DFT results

Calculations on a (1 0 1)-oriented surface of AlCd₂AgSe₄ (space group No. 121) (half a layer of Ag termination above Se) with r²SCAN+rVV10 yield a surface formation energy of 0.52 J/m^2.
With MACE-MPA-0 (machine-learned potential), we obtain for a (1 1 0)-oriented surface of GaV₃C (space group No. 63) (t_film = 5.7 Å) a surface formation energy of 2.73 J/m^2.
With r2SCAN meta-GGA, we obtain for a (0 1 0)-oriented surface of Ta₂C (space group No. 58) (Ta termination above C) a surface formation energy of 3.75 J/m^2.
Calculations on a (1 0 0)-oriented surface of ZnSiAs₂ (space group No. 115) with r²SCAN+rVV10 (remark: may be polar) yield a surface formation energy of 0.94 J/m^2.
Calculations on a (112̄0)-oriented surface of Sc₂O₃ (space group No. 167) with r2SCAN meta-GGA yield a surface formation energy of 1.67 J/m^2.
With r²SCAN+rVV10, we obtain for the (111) surface of Cs2TeS2 (space group Cmc21) a surface formation energy of 0.29 J/m^2.
Calculations on a (1 1 0)-oriented surface of ZnRh₅Fe₄ (space group No. 123) (t_film = 6.3 Å) with HSEsol (remark: doubtful: it includes the strain energy of another functional's geometry) yield a surface formation energy of 2.40 J/m^2.
With r2SCAN meta-GGA, we obtain for a (1 2 1)-oriented surface of ScHoO₃ (space group No. 62) a surface formation energy of 1.36 J/m^2.
With r²SCAN+rVV10, we obtain for a (0 1 1̄)-oriented surface of HgC₄F₆ (space group No. 2) a surface formation energy of 0.20 J/m^2.
With r2SCAN meta-GGA, we obtain for a (1 1 2)-oriented surface of Pd₃Se (space group No. 63) (Pd termination above Se) a surface formation energy of 0.84 J/m^2.
With r2SCAN meta-GGA, we obtain for the (011) surface of Ba2PtH4 (space group Pbcm) (remark: may be polar) a surface formation energy of 0.54 J/m^2.
Calculations on a (0 1 0)-oriented surface of AgAu₄Pt (space group No. 36) (t_film = 14.8 Å) with EAM (force field) (remark: doubtful: the cells may differ in a second way, such as a distortion that only some of them made, so their differences needn't come from the stated change) yield a surface formation energy of 1.07 J/m^2.
With r2SCAN meta-GGA, we obtain for a (101̄2)-oriented surface of SnAu₂Th (space group No. 194) a surface formation energy of 1.04 J/m^2.
Calculations on a (101̄2)-oriented surface of ordered W₀.₈₇₅Mo₀.₁₂₅Se₂ (space group No. 187) with r²SCAN+rVV10 (remark: may be polar) yield a surface formation energy of 1.17 J/m^2.
Calculations on a (1 1 0)-oriented surface of Al₄RhRu₃ (space group No. 123) (t_film = 10.5 Å) with rev-vdW-DF2 (remark: doubtful: it includes the strain energy of another functional's geometry) yield a surface formation energy of 2.49 J/m^2.
Calculations on the (101) surface of TaV3C2 (space group Imma) with r2SCAN meta-GGA yield a surface formation energy of 2.93 J/m^2.
Calculations on a (0001)-oriented surface of Ta₅N₆ (space group No. 193) with r2SCAN meta-GGA yield a surface formation energy of 2.40 J/m^2.
With r2SCAN meta-GGA, we obtain for a (3 1 1)-oriented surface of ScBiBa₂O₆ (space group No. 225) (half a layer of Bi termination above BaO₃) a surface formation energy of 1.07 J/m^2.
With r2SCAN meta-GGA, we obtain for a (1 1 1)-oriented surface of Fe₂NaGeN (space group No. 63) a surface formation energy of 1.14 J/m^2.
Calculations on a (011̄5)-oriented surface of Al₂Mg₆Sr (space group No. 166) with r²SCAN+rVV10 yield a surface formation energy of 0.72 J/m^2.
With r²SCAN+rVV10, we obtain for a (1 0 0)-oriented surface of ordered MgTe₀.₇₅Se₀.₂₅ (space group No. 115) a surface formation energy of 0.49 J/m^2.
With r2SCAN meta-GGA, we obtain for a (1 0 1)-oriented surface of Nd2CuO4-type PdLa₂O₄ (half a layer of PdO termination above O) a surface formation energy of 1.02 J/m^2.
Calculations on a (3 1 2)-oriented surface of In₄Se (space group No. 87) with r²SCAN+rVV10 yield a surface formation energy of 0.46 J/m^2.
With r²SCAN+rVV10, we obtain for a (5 1 2̄)-oriented surface of GaBeCuSe₃ (space group No. 8) a surface formation energy of 0.61 J/m^2.